{"compound": "InPd2Pr2 (110) surface", "space_group": "P4/mbm, tetragonal", "system": "top layer half a plane of In, then Pr", "method": "DFT-r2SCAN", "Δz of surface In (positive away from the slab center) [Å]": -0.23}